We ran r2SCAN meta-GGA on Na4SmDy3S8 (space group R-3m) and found that its energy above hull is 2 meV/atom and its density is 4.48 g/cm³.
We ran r²SCAN shifted to the HSE06 gap on Nb4Na2O11 (space group R-3c) and found that its refractive index at long wavelengths is 2.25, its electronic permittivity is 5.05, its refractive index at 589 nm is 2.34, its birefringence at long wavelengths is 0.095, its birefringence at 589 nm is 0.114 and its Abbe number is 19.
We ran r²SCAN+rVV10 on BaScBi3 (space group Pbcm) and found that its mean Bader charge (Ba) is 1.26 e, its mean Bader charge (Sc) is 1.47 e and its mean Bader charge (Bi) is -0.91 e.
When Ru2TaZrSi2 (space group Pm) is calculated with r2SCAN meta-GGA, the electrons per atom (filled shells, Zr 4d) is 3.1, the band centre from the Fermi level (filled shells, Zr 4d) is -2.86 eV, the electrons per atom (filled shells, Ta 5d) is 3.9, the band centre from the Fermi level (filled shells, Ta 5d) is -3.01 eV, the electrons per atom (filled shells, Ru 4d) is 7.4 and the band centre from the Fermi level (filled shells, Ru 4d) is -2.91 eV.
When Cu3AsSeS3 (space group Amm2) is calculated with DFT (PBEsol), the density of states within about 0.4 eV of the Fermi level is 0.327 states/eV per atom and the energy relative to the Cm order is 1.039 meV/atom.
When KAs4O6N3 (space group P6/mmm) is calculated with r2SCAN meta-GGA (remark: without LO-TO splitting), the highest zone-center phonon is 2118 cm⁻¹.
When TiZrCSe (space group P63mc) is calculated with r2SCAN meta-GGA, the wavelength (dip in reflectance) is 450 nm and the reflectance (dip in reflectance) is 32 %.
We ran r2SCAN meta-GGA on Sr2InHfO6 (space group P21/c) and found that its plasma frequency is 1.24 eV, its rms Fermi velocity is 1.11 ×10⁵ m/s, its resistivity times mean free path is 39.3 ×10⁻¹⁶ Ω m², its lowest plasma frequency is 1.20 eV, its highest plasma frequency is 1.29 eV and its resistivity times mean free path along best axis is 38.1 ×10⁻¹⁶ Ω m².
We ran r²SCAN+rVV10 on a-Si0.44Ca0.4Al0.16O1.52 (remark: a learned potential made the glass) and found that its harmonic heat capacity (500 K) is 0.919 J/(g K) and its harmonic heat capacity (600 K) is 0.966 J/(g K).
When VMnBiO5 (space group P-1) is calculated with r²SCAN+U, the elastic constant (C44) is 30.6 GPa, the elastic constant (C55) is 38.0 GPa, the elastic constant (C66) is 41.8 GPa, the elastic constant (C14) is -7.6 GPa, the elastic constant (C15) is 22.2 GPa and the elastic constant (C16) is 0.1 GPa.
We ran r²SCAN+rVV10 on Cs2RbInCl4 (space group P2/m) and found that its volume is 37.1 Å³ per atom.
We ran r²SCAN+rVV10 on anti-Ruddlesden-Popper Bi2Ba4O and found that its shear modulus is 22.1 GPa, its Young's modulus is 55.4 GPa, its Poisson ratio is 0.25, its density is 6.33 g/cm³, its hydrostatic bulk modulus is 37.1 GPa and its universal anisotropy index is 0.14.
When SnMgLa2O6 (space group P21/c) (temperature: 300) is calculated with Boltzmann equation in PET-MAD, on a structure that the potential relaxed and DFT didn't, the mean lattice thermal conductivity at 300 K by the Boltzmann equation in a learned potential is 4.15 W/(m K), the lattice thermal conductivity in its best direction at 300 K by the Boltzmann equation in a learned potential is 4.35 W/(m K), the lattice thermal conductivity in its worst direction at 300 K by the Boltzmann equation in a learned potential is 3.95 W/(m K), the ratio of the best direction's lattice thermal conductivity to the worst's at 300 K by the Boltzmann equation in a learned potential is 1.10, the mean lattice thermal conductivity with one isotope of each element at 300 K by the Boltzmann equation in a learned potential is 4.16 W/(m K) and the mean width of the phonons, as a share of their frequency, at 300 K by the Boltzmann equation in a learned potential is 2.54 %.
We ran r2SCAN meta-GGA on AgPt2Mg3 (space group Cmmm) and found that its reflectance (450 nm) is 67 %, its reflectance (550 nm) is 68 %, its reflectance (633 nm) is 71 % and its reflectance (650 nm) is 71 %.
We ran r2SCAN meta-GGA on Ni2MnNb (space group P4/mmm) and found that its mean interband ε2 from 800 to 2500 nm is 37.
We ran r2SCAN meta-GGA on In11Ba28 (space group Imm2) and found that its electrons per atom (filled shells, Ba 5p) is 6.0, its band centre from the Fermi level (filled shells, Ba 5p) is -14.48 eV, its electrons per atom (filled shells, In 5s) is 1.7, its band centre from the Fermi level (filled shells, In 5s) is -4.80 eV, its electrons per atom (filled shells, In 5p) is 3.6 and its band centre from the Fermi level (filled shells, In 5p) is -0.74 eV.
We ran HSE06 hybrid DFT on a (1 1 0)-oriented diamond-cubic germanium surface (space group Fd-3m) (outermost layer half a plane of Ge, subsurface Ge, from the bulk band edges) and found that its surface ionization energy is 5.00 eV. Experiment gives Ge (Fd-3m) a surface ionisation energy of 4.8 eV (photoelectric threshold).
When GaSiTe (space group R-3m) (start: r²SCAN) is calculated with G0W0 from r²SCAN, the least direct gap by G0W0 from r2SCAN is 1.91 eV and the excess of the least direct gap over the band gap by G0W0 from r2SCAN is 0.45 eV.
When Mg3Sc2Y3 (space group Immm) is calculated with r2SCAN meta-GGA, the density is 3.29 g/cm³.
We ran revPBE+D3 on MnCu6La4S10 (space group P-1) (remark: D3 may have made this false) and found that its spin moment of Mn is 4.09 μB.
When Cs substituting for Rb in RbPO3 (space group P21/c) (1 in 8) is calculated with DFT-LDA (remark: doubtful: it includes the strain energy of another functional's geometry), the substitution energy is 0.01 eV.
When IrSiO4 (space group P21) is calculated with r2SCAN meta-GGA, the density is 6.69 g/cm³, the energy above competing phases is 78 meV/atom, the cohesive energy is 5.77 eV/atom and the states at Fermi level is 0.22 per eV per atom.
When PtCo2Fe (space group P4/mmm) is calculated with r2SCAN meta-GGA, the lattice constant a is 3.660 Å and the lattice constant c is 3.717 Å.
We ran r2SCAN meta-GGA on Al2CoHf (space group Cmcm) and found that its magnetic moment is 0.00 μB per atom.